Calculated properties

Formula; Symmetry; System; Theory; Result
CuGe2Hf; #129; -; r²SCAN; electronic DOS in a window of about ±0.4 eV centered on the Fermi energy 0.348 states/eV per atom
Ir5Ta3Ti3W; #35; -; HSE; electronic DOS in a window of about ±0.4 eV centered on the Fermi energy 0.409 states/eV per atom
ordered IrRh2Al1.5Ga1.5; #47; superlattice, 1/1 stacking; HSE12s; electronic DOS in a window of about ±0.4 eV centered on the Fermi energy 0.242 states/eV per atom
low-temperature orthorhombic CuLa2O4; -; +1.5% shear, axes [001] and [100]; GGA-PBEsol; "electronic DOS in a window of about ±0.4 eV centered on the Fermi energy 0.157 states/eV per atom; strain-induced change in total energy 0.882 meV atom⁻¹; shear stress 1.397 GPa"